First-principles data

## PdCu in C2/m
PET-MAD-S 1.6 (machine-learned potential) results
remark: without LO-TO splitting
highest phonon wavenumber at q = 0 (without LO–TO splitting): 240 1/cm

## NbGaF3 in Pm-3m
PET-MAD-S 1.6 (machine-learned potential) results
remark: without LO-TO splitting
highest phonon wavenumber at q = 0 (without LO–TO splitting): 493 1/cm

## VO2 (vanadium(IV) oxide) in P2_1/c
r2SCAN+U results
valence band edge splitting ΔEv between spin channels: 1.95 eV
E_CBM(opposite spin) − E_CBM: 1.05 eV

## SrBi2SnS5 in P3m1, gap: own, wavelength: 365, period: 100, width: 30, height: 150
Meep, on r2SCAN results
ER of the wire-grid polarizer (WGP) at 365 nm: 49.3 dB
wire grid polarizer transmission (365 nm): 59 %

## Li2NiGa (111) in F-43m, treated as non-magnetic
r2SCAN results
γ_surf: 0.80 J/m²

## SrZnSn in P-6m2, same cell size and shape as SrAgSn
r2SCAN results
remark: doubtful
average Fermi velocity: 6.557 10⁵ m/s

## fcc cobalt metal
r2SCAN results
upper limit of the phonon spectrum: 290 1/cm
arithmetic mean of the phonon frequencies: 210 1/cm
Debye temperature from the mean lattice vibrational frequency: 402 K
width of the largest phonon bandgap: 0 1/cm
zero-point energy (ZPE): 39.0 meV per atom
specific heat capacity at constant volume cV (T = 298 K): 0.387 J g⁻¹ K⁻¹
measured: Debye temperature = 410 K (cubic)

## CuAu4Al2 in R-3m
r2SCAN results
imaginary part of the interband dielectric function at 0.5 eV: 99
imaginary part of the interband dielectric function at 0.75 eV: 104
imaginary part of the interband dielectric function at 1 eV: 56
imaginary part of the interband dielectric function at 1.25 eV: 27
imaginary part of the interband dielectric function at 1.5 eV: 14
imaginary part of the interband dielectric function at 2 eV: 8.2